SrMnTeO₆ [No. 149]
functional: HSE12
remark: other calculations of this phase find no net moment
magnetic moment per formula unit: 3.00 μB

SrZrO3 [Pnma]
functional: r2SCAN
magnetic moment per formula unit: 0.00 μB

CuMn2F6 [P2]
functional: r²SCAN+U
magnetic moment per formula unit: 9.0 μB

Zr₅Cu₆ [No. 65]
functional: r2SCAN
remark: the magnetic order is undecided
magnetic moment per formula unit: 0.40 μB